Calculated properties

| Compound | Symmetry | Case | Theory | Result |
|---|---|---|---|---|
| rhombohedral ordered MgS0.5Te0.5(11-20) surface | R3m, No. 160 | 12.8-Å-thick slab | HISS+SOC | surface electron affinity 3.0 eV |
| tetragonal RuPdBaGe2 | I-4m2, No. 119 | - | r²SCAN | volume 22 Å³/atom |